Calculated properties

crystal, space group, theory, remark, spin moment at the Cu site [μB]
CuHg(SeO3)2, P21/c, B3LYP, it relaxed far from the starting structure, 0.72